First-principles data

Task: estimate the DFT (r2SCAN) result for HfCuTlSe3 (Cmcm) (remark: without LO-TO splitting).
Answer: top optical phonon 213 cm-1

Q: What does PBEsol+D3(BJ) give for SnZnAsSb (R3m) (remark: doubtful: it includes the strain energy of another functional's geometry)?
A: The energy of formation is 0.02 eV/atom.

Q: What does DFT (r2SCAN) give for BaCuCrS3 (Cmcm)?
A: The magnetisation is 0.29 T.

Q: What does DFT (r2SCAN) give for Ru2HoSiC (Cmcm)?
A: The mean interband ε2 from 800 to 2500 nm is 30.

Q: What does DFT (r2SCAN) give for RhAu2Ga8 (C2/m)?
A: The field gradient Vzz (Rh) is 2.27 ×10²¹ V/m² and the field gradient's asymmetry (Rh) is 0.54.

Q: What does DFT (r2SCAN) give for BaCaZr2O6 (Cmmm)?
A: The quadrupole coupling size (Ca) is 3.20 MHz, the highest NQR line (Ca) is 0.655 MHz, the field gradient Vzz (Zr) is 3.76 ×10²¹ V/m², the field gradient's asymmetry (Zr) is 0.86, the quadrupole coupling size (Zr) is 16.0 MHz and the highest NQR line (Zr) is 4.33 MHz.

Q: What does DFT (r2SCAN) give for Pt2BaO6 (P-31m) (remark: may be too low, without LO-TO splitting)?
A: The highest phonon frequency is 654 cm-1.

Q: What does DFT (LDA) give for MgCsSbBr6 (P312)?
A: The calculated band gap is 2.98 eV.

Q: What does HSE06 + SOC give for n-type conduction in InAgF4 (P2_1/c)?
A: The Seebeck coefficient at 600 K (doping 1e+18 per cm³) is -488 μV/K, the Seebeck coefficient at 600 K (doping 1e+19 per cm³) is -292 μV/K and the Seebeck coefficient at 600 K (doping 1e+20 per cm³) is -119 μV/K.

Q: What does DFT (r2SCAN) give for the (110) Pt2W2Ta surface (P4/mmm)?
A: The work function is 4.90 eV.

Q: What does r2SCAN shifted to the HSE06 gap + SOC give for TlLi2Br3 (P-4m2)?
A: The refractive index at long wavelengths is 1.94, the electronic permittivity is 3.78, the refractive index at 589 nm is 2.01, the birefringence at long wavelengths is 0.016, the birefringence at 589 nm is 0.020 and the Abbe number is 20.

Task: estimate the r2SCAN+U shifted to the HSE06 gap result for V3Sr2O9 (Cc).
Answer: refractive index at long wavelengths 2.02, electronic permittivity 4.09, refractive index at 589 nm 2.08, birefringence at long wavelengths 0.036, birefringence at 589 nm 0.041 and Abbe number 26

Task: estimate the DFT (r2SCAN) result for BaEu2PtO5 (P-4b2).
Answer: vibrational free energy (50 K) 46 meV/atom, vibrational free energy (100 K) 43 meV/atom, vibrational free energy (200 K) 28 meV/atom, vibrational free energy (298 K) 3 meV/atom, vibrational free energy (600 K) -113 meV/atom and vibrational free energy (1000 K) -323 meV/atom

Q: What does DFT (r2SCAN) give for silicon dioxide (P-1)?
A: The distance to the next valence band is 0.00 eV.

Task: estimate the DFT (r2SCAN) result for Zr21Sc15B4C36 (P4mm).
Answer: energy of formation -0.81 eV/atom

Q: What does DFT (r2SCAN) give for LaNaTe2O6 (C2/c)?
A: The energy above hull is 29 meV/atom, the cohesive energy is 4.62 eV/atom, the density is 5.66 g/cm³ and the formation energy with spin-orbit coupling is -1.951 eV/atom.

Q: What does DD-RSH-CAM give for H in an interstitial position (H_i) in CaBa2F6 (Immm)?
A: The transition level above valence band (+1/-1) is 8.57 eV and the transition level below conduction band (+1/-1) is 3.78 eV.

Task: estimate the DFT (r2SCAN) result for Gd2TiO5 (Pnma).
Answer: compliances at 0 K (S11) 7.00 1/TPa, compliances at 0 K (S22) 5.81 1/TPa, compliances at 0 K (S33) 6.86 1/TPa, compliances at 0 K (S12) -1.42 1/TPa, compliances at 0 K (S13) -2.40 1/TPa and compliances at 0 K (S23) -2.38 1/TPa

Task: estimate the hybrid DFT (HSE06) result for irarsite (IrAsS) (P2_13).
Answer: calculated least direct gap 2.91 eV

Task: estimate the DFT (r2SCAN) result for InMgCa (P4/nmm) (external pressure of 4 GPa).
Answer: lowest optical phonon at the zone centre (negative if imaginary) 78.93 cm⁻¹

Task: estimate the DFT (r2SCAN) result for Ru2NdGe2 (I4/mmm).
Answer: reflectance (450 nm) 40 %, reflectance (550 nm) 45 %, reflectance (633 nm) 49 % and reflectance (650 nm) 49 %

Task: estimate the r2SCAN+rVV10 result for UBa2Tl3Se6 (C2/m).
Answer: distance to the next valence band of its spin 0.00 eV

Q: What does r2SCAN+rVV10 give for C20H14F4N4O2 (P-1)?
A: The field gradient Vzz (O) is -14.6 ×10²¹ V/m², the field gradient's asymmetry (O) is 0.29, the quadrupole coupling size (O) is 9.03 MHz and the highest NQR line (O) is 2.66 MHz.

Task: estimate the DFT (r2SCAN) result for RuTa2 (I4/mmm).
Answer: mean ε2 of the transitions between bands from 800 to 2500 nm 34.5, mean absorption of a small sphere in water from 700 to 1350 nm 5.3 μm² per μm³ and mean absorption of a small sphere in water from 400 to 700 nm 8.6 μm² per μm³

Task: estimate the DFT (r2SCAN) result for BaSr3Zr4O12 (Pm).
Answer: mean on site force constant (Ba) 126 N/m, mean on site force constant (Sr) 94 N/m, mean on site force constant (Zr) 350 N/m and mean on site force constant (O) 162 N/m

Task: estimate the DFT (r2SCAN) result for ordered YAl0.5Ga0.5N2 (C2/m).
Answer: density 5.871 g/cm³, mean distance to the nearest neighbour 2.213 Å, lattice constant a 10.43 Å, lattice constant b 3.243 Å, lattice constant c 5.618 Å and β of the conventional cell 100.4 °

Q: What does HSE06+D3 give for TiHf2S6 (P-3m1) (under biaxial strain of +2% in the (0001) plane)?
A: The lattice constant a is 3.620 Å, the lattice constant c is 17.75 Å, the density is 4.923 g/cm³, the mean distance to the nearest neighbour is 2.510 Å, the shortest distance from Ti to its first shell of neighbours is 2.463 Å and the longest distance from Ti to its first shell of neighbours is 2.463 Å.

Task: estimate the DFT (r2SCAN) result for Pt3MgO6 (Cmmm) (at a temperature of 300 K).
Answer: cubic forces at classical thermal displacements percent of harmonic 12, four phonon percent of heat carrying phonons scattering 7 and tunnelling percent of conductivity 1

Q: What does optB88-vdW give for SnPb3Se2Te2 (P1)?
A: The calculated widest gap near the Fermi level is 0.287 eV and the calculated gap between filled and empty levels is 0.287 eV.

Task: estimate the DFT (r2SCAN) result for a S-on-P substitution (SP) (4-fold site) in CuIr4Y2P3 (P-4m2) (on 1 of 12 sublattice sites).
Answer: lattice constant a 4.035 Å, lattice constant c 9.840 Å, mean distance from the doped site to its 4 nearest neighbours 2.424 Å and change in volume per atom 0.099 %

Q: What does DFT (r2SCAN) give for orthorhombic zinc monoarsenide?
A: The density is 6.00 g/cm³, the energy above competing phases is 23 meV/atom and the cohesive energy is 2.37 eV/atom.

Task: estimate the DFT (LDA) result for VMoGe4 (Cmme) (2 + 2 superlattice).
Answer: calculated band gap 0.00 eV